DFT results

Formula	Space group	Functional	Remark	Result
VZrCN	P3m1	DFT (PBE)	another spin order may be lower	magnetic moment per formula unit 0.55 μB
Mn4Co8ZnIn3	Pm-3m	vdW-DF2	another spin order may be lower	net magnetic moment per formula unit 15.81 μB
NbMoO4	Cmmm	r²SCAN+U+rVV10	-	total spin moment 0.00 μB/formula unit
CaWN3	P1	DFT (PBEsol)	-	magnetic moment per formula unit 0.00 μB
Mg2PtSn2O8	C2/m	HSE06 hybrid DFT	-	net moment per formula unit 0.00 μB
K2MnF4 (potassium tetrafluoromanganate(II))	Fmmm	mBJ	-	magnetic moment per formula unit 0.00 μB
Ca3CoHfO6	C2/c	r²SCAN+U+rVV10	-	total magnetic moment per formula unit 0.00 μB
Co2Ag3Al3	P4/mmm	DFT-LDA	another spin order may be lower	total magnetic moment 0.66 μB/formula unit
CrRu2O6	P42/mnm	r²SCAN+U	-	net magnetic moment 0.00 μB/formula unit
TlBSe3	Cc	r²SCAN+rVV10	-	net moment 0.00 μB per formula unit
ScMn6Al2Ge4	P6/mmm	r2SCAN meta-GGA	-	net magnetic moment per formula unit 0.00 μB
K2MnFCl4	P4/mmm	DFT-LDA	another spin order may be lower	magnetic moment 4.0 μB per formula unit
Ni2CoPd	P4/mmm	DFT-LDA	-	magnetic moment per formula unit 3.18 μB
Tm5Pd2Tl	Cmcm	r2SCAN meta-GGA	4f moments left out	net moment per formula unit 0.00 μB
Mn4WS8	Cm	r2SCAN meta-GGA	the magnetic order is undecided	magnetic moment 0.00 μB per formula unit
Ag6Ge4Si6P12S	I-43m	r2SCAN meta-GGA	-	total magnetic moment per formula unit 0.00 μB
CaSc4O6	Cmcm	r2SCAN meta-GGA	-	net moment 0.00 μB/formula unit
NbMnPd6	P4/mmm	r2SCAN meta-GGA	the magnetic order is undecided	net magnetic moment per formula unit 4.66 μB
ZrCl (zirconium monochloride)	R-3m	r²SCAN+D4	-	total spin moment 0.00 μB/formula unit
LuAuGe	P63mc	r2SCAN meta-GGA	-	net moment per formula unit 0.00 μB
Ni15O16	C2/m	r2SCAN meta-GGA	the magnetic order is undecided	net magnetic moment per formula unit 0.00 μB
Rb4Ni11O24	P-1	r²SCAN+U	-	total spin moment per formula unit 0.00 μB
tetragonal double perovskite Sr2GaSbO6	-	r2SCAN meta-GGA	-	magnetic moment 0.00 μB/formula unit
magnetite (ferroferric oxide)	-	AM05	-	magnetic moment 4.00 μB per formula unit
InAl31Sb16P16	C2	HSEsol	-	total spin moment per formula unit 0.00 μB
Co2ZrPb	Fm-3m	r2SCAN meta-GGA	-	total spin moment 2.0 μB per formula unit
CoPd3Ni2	Fd-3m	DFT (PBE)	another spin order may be lower	total spin moment 3.87 μB/formula unit
NiSiTeO6	P312	HSE06 hybrid DFT	-	net moment 0.00 μB/formula unit
AsHS2	Cc	r2SCAN meta-GGA	-	total spin moment per formula unit 0.00 μB
LiBa4Sb3O12	Im-3m	r2SCAN meta-GGA	-	net magnetic moment 0.00 μB/formula unit
CrSeI	Pmmn	r²SCAN+rVV10	the magnetic order is undecided	total spin moment 3.0 μB per formula unit
Ag2Au3S5	C2/m	r2SCAN meta-GGA	-	net magnetic moment 0.00 μB per formula unit